formula  symmetry  theory  E<sub>form</sub> [eV per atom]
Ac<sub>2</sub>GeAt<sub>2</sub>  R-3m, #166  r²SCAN+rVV10  -1.32